Computed values

SrVNO2 (P4mm) by DFT-HSE06 => cell volume V (5 atoms) 62.77 Å³
InB₂N₂Sb (Cm) by PET-MAD-S 1.6 (machine-learned potential) => unit cell volume (12 atoms) 201.9 Å³, volume per atom 16.83 Å³
Ti₃Rh₅ (Pbam) by DFT-PBE => cell volume 234.2 Å³, number of formula units Z 2
BiSbSe₂Te (R3m) by optB88-vdW => unit cell volume (hexagonal axes, Z = 3) 469.9 Å³